| Crystal | Symmetry | System | Method | Remark | Result |
|---|---|---|---|---|---|
| Rb2MnPbS4 | I-42m | - | DFT (PBEsol) | not the ground state; doubtful: it relaxed to a cell whose proportions differ from the given one's by over 8% | mean atomic volume 27 Å³ per atom |
| Ag3ZnF6 (silver zinc fluoride) | P21/c | - | r2SCAN+rVV10 | - | bulk elastic modulus 78 GPa |
| La-Ru-Rh compound La8RuRh3 | C222 | - | r2SCAN meta-GGA | metallic, and in good metals electrons carry most of the heat | K/G 2.28; compressional wave velocity 2.79 km s⁻¹; shear wave velocity 1.47 km s⁻¹; mean sound speed 1.64 km s⁻¹; characteristic Debye temperature Θ 152 K; minimal lattice thermal conductivity (k_min) 0.31 W/(m·K) |
| Ir-In compound Ir3In4 | R-3m | - | r2SCAN meta-GGA | - | electronic density of states N(EF) with SO coupling 0.50 per eV per atom |
| Rb2KAlH6 (rubidium potassium aluminum hydride) | Fm-3m | - | r2SCAN meta-GGA | - | energy above hull (E_hull) 0.0 meV/atom; cohesion energy 2.32 eV/atom; mass density 2.52 g/cm^3 |
| Ba2Zn4In3Ge (barium zinc indium germanide) | P-4m2 | - | r2SCAN meta-GGA | - | shortest Zn–Ge bond length 2.75 angstrom; shortest Zn–In bond length 2.75 angstrom; shortest Ba–Zn bond length 3.56 angstrom |
| CuNi4S8 (copper nickel sulfide) | F-43m | - | r2SCAN meta-GGA | - | mean atomic volume 16 Å³ per atom |
| CaAs2 (calcium arsenide) | P21/m | temp. 300 K | r2SCAN meta-GGA | - | lattice contribution to the thermal conductivity parallel to a 2.3 W/(m·K); b-direction phonon thermal conductivity kph 5.8 W/(m·K); κph ∥ c 2.1 W/(m·K) |
| Lu5Si3 on a Si(111) substrate | - | - | r2SCAN meta-GGA | - | interfacial energy 0.755 J/m2 |
| Cs3 H1 I1 Rb1 Te1 | I4mm | - | HSE06 hybrid DFT | - | calculated bandgap energy 2.8 eV |
| perovskite erbium orthoferrite | - | - | r2SCAN+U shifted to the HSE06 gap | - | na(589 nm) 2.28; index of refraction along b at a wavelength of 589 nm 2.22; real part of the refractive index for E ∥ c at 589 nm 2.25 |
| La-Pt-Sn compound LaPt3Sn | P4mm | - | r2SCAN meta-GGA | - | ρλ figure of merit along the worst transport axis 19.8 ×10⁻¹⁶ Ω m² |
| Br6 C6 | P21/c | in the unit cell of C6Cl6 | r2SCAN+rVV10 | - | calculated direct gap Eg,dir 2.762 eV |
| AgTaNbS4 (silver tantalum niobium sulfide) | P3m1 | - | r2SCAN+rVV10 | - | electronic density of states N(EF) with SO coupling 0.36 per eV per atom |
| Rh-Pt-In compound RhPtIn2 | P4/mmm | - | r2SCAN meta-GGA | - | average QTAIM atomic volume of Rh 17.9 Å^3; average QTAIM atomic volume of Pt 20.6 Å^3; average QTAIM atomic volume of In 14.8 Å^3 |
| Hf-Ti-Bi compound HfTi4Bi4 | I4/m | - | r2SCAN meta-GGA | - | single-crystal elastic constant C11 75.8 GPa; single-crystal elastic constant C12 58.7 GPa; single-crystal elastic constant C13 33.2 GPa; single-crystal elastic constant C33 86.7 GPa; single-crystal elastic constant C44 37.4 GPa; single-crystal elastic constant C66 47.5 GPa |
| Ta-Rh compound TaRh2 | Cmmm | biaxially strained by -0.8% in the (001) plane | HSE06 hybrid DFT | - | mean atomic volume 15 Å³ per atom |
| TbAgTe2 (terbium silver telluride) | P-421m | - | r2SCAN meta-GGA | signs depend on the cell's orientation | SHG coefficient d14 -2.87 pm/V |
| ThCr2Si2-type SrCo2Si2 | - | - | r2SCAN meta-GGA | - | Drude plasma energy 3.7 eV; root-mean-square Fermi velocity 0.53 ×10⁶ m/s; total density of states at EF (spin up + spin down) 0.31 per eV per atom; total e–ph coupling constant 0.18; transport e-ph coupling strength (λtr) 0.20; phonon energy ħω where cumulative λtr(ω) reaches λtr/2 20 meV |
| Sr3Ni2Zn2P4 (strontium nickel zinc phosphide) | P-3m1 | - | r2SCAN meta-GGA | - | inverse volume compressibility 77.3 GPa |
| Sc-Rh-Ga compound Sc2Rh5Ga | Pbam | - | r2SCAN meta-GGA | - | principal component of the electric field gradient at the scandium site 0.46 ×10²¹ V/m²; quadrupole asymmetry parameter for scandium 0.39; Sc quadrupolar coupling magnitude 2.43 MHz; highest zero-field quadrupole resonance frequency of the Sc nuclei 0.513 MHz; principal component of the electric field gradient at the gallium site 3.86 ×10²¹ V/m²; quadrupole asymmetry parameter for gallium 0.99 |
| Ba3BiP | Pnma | neutral Ba vacancy, site 8d at 0.19 0.06 0.69, Ba-rich | r2SCAN+rVV10 | - | defect formation energy (no ionic relaxation) 4.83 eV |
| Ti-Mo-Ga compound Ti6MoGa | P-6m2 | - | r2SCAN meta-GGA | - | unscreened plasma energy of the conduction electrons 3.06 eV; smallest principal Drude plasma energy ħω_p 2.52 eV; lowest plasmon energy ħω_pl 17.78 eV; plasmonic quality factor −ε1/ε2 at 633 nm 0.21; solar absorptance αs (opaque) 37 %; T_lum (film thickness 10 nm) 21 % |
| tetragonal MgF2(100) covered by cubic ScAl3(100) | - | - | r2SCAN+rVV10 | this method failed a lab check: work of separation | work of separation 0.547 J/m2 |